Computed values

Crystal, Space group, Theory, Formation energy [eV per atom]
Hg3Al3S3I2Br, P31m, SOGGA, -0.61
tetragonal Cu4TaZn5, P4/mmm, DFT-r2SCAN, -0.10